r2SCAN and r2SCAN+rVV10 gives In₂GeTe₄ in I-4 (remark: signs depend on the cell's orientation) an ions' part of the Pockels coefficient (r51) of -17.1 pm/V, an ions' part of the Pockels coefficient (r41) of 13.3 pm/V, an ions' part of the Pockels coefficient (r13) of -1.92 pm/V and an ions' part of the Pockels coefficient (r63) of -1.40 pm/V.